Simulation summary

With DFT (LDA), we obtain for Mn₅Si₃O₁₂ (Ia-3d) a rigidity modulus μ of the isotropic aggregate of 49.8 GPa, an isotropic Young's modulus of 135 GPa and a polycrystalline Poisson's ratio ν of 0.355.
With HSE06+D3(BJ), we obtain for PtTaSe₄ (P-3m1) (P-3m1 order with 50% unlike pairs) (remark: doubtful: it includes the strain energy of another functional's geometry) a formation energy per atom of -0.54 eV per atom.
Calculations on Nb₄Sr₃O₁₂ (Im-3) with DFT-r2SCAN yield a number of electrons in occupied 4d states per Nb atom of 2.7, an occupied Nb 4d band centre relative to EF of -6.03 eV, a number of electrons in occupied 2p states per O atom of 5.0 and an occupied O 2p band centre relative to EF of -5.43 eV.
With DFT-r2SCAN, we obtain for Mg on Zr's site next to Sr on Zr's site in monoclinic ZrO2 (P21/c) (remark: the host may rearrange around Mg_Zr–Sr_Zr(0); the host may rearrange around Mg_Zr–Sr_Zr(-2)) a (0/2-) transition level above the valence band of 0.37 eV.
Calculations on Sn₃CuCa₂ (Pmm2) with DFT-r2SCAN yield an unscreened plasma frequency of 3.14 eV, an RMS Fermi velocity of 5.98 ×10⁵ m/s, a ρ0λ product of 31.0 ×10⁻¹⁶ Ω m², a minimum plasma frequency of 2.83 eV, a max. plasma freq. of 3.47 eV and a ρλ product along the best axis of 26.6 ×10⁻¹⁶ Ω m².
With r2SCAN+rVV10 shifted to the HSE06 gap, we obtain for Rb₆GeBr₈ (R-3) a photon energy hν at the 1 per micron onset of direct absorption of 4.61 eV, a calculated blueshift of the absorption onset from the bandgap of 0.07 eV, a photon energy hν at the 10 per micron onset of direct absorption of 4.61 eV, an absorption coefficient at 589 nm from direct transitions of 0.00 per μm and an ideal solar cell efficiency for a 0.5 μm thick absorber with direct absorption only of 0.0 %.
Calculations on K4Pa3ZrTe8 (R-3m) with r2SCAN+rVV10 yield a DOS at the Fermi level of 0.49 per eV per atom.
With r2SCAN+SOC, we obtain for Na₂MgPO₄F (Pbcn) an energy separation of the spin-split valence bands of 0.00 meV, a linear-in-k valence-band spin-splitting parameter of 0.00 eV Å, a spin-splitting energy ΔE (CB) of 0.00 meV and a coefficient α of the linear-in-k spin splitting in the conduction band of 0.00 eV Å.
With optB88-vdW, we obtain for ordered Sc₀.₅Al₀.₅N (R-3m) a volume of 9.9 Å³/atom.
With r2SCAN+rVV10, we obtain for Cs2Pd3USe6 (Fmmm) a VBM-referenced center of mass of the occupied U 5f partial DOS of -0.79 eV, a number of electrons in occupied 4p states per Se atom of 4.5 and a VBM-referenced center of mass of the occupied Se 4p partial DOS of -2.91 eV.
Calculations on C₈H₆Se₂ (P2₁/c) with HSE06+BSE yield an electron–hole binding energy of the lowest direct excitonic state of 0.855 eV and a lowest optically allowed excitonic transition energy of 2.626 eV.
With CAM-B3LYP, we obtain for Li4Co7O16 (P21) a calculated band gap Eg of 4.89 eV.